Formula, Space group, Theory, Total spin moment [μB/formula unit]
NiAs-type MgS, P63/mmc, r2SCAN+rVV10, 0.00
Pt2SnSb, "Pmma, No. 51", DFT (r2SCAN), 0.00